Computed values

## Ti7GaN2 (Fm-3m)
r2SCAN meta-GGA results
cell volume V (Z = 4): 562.5 Å³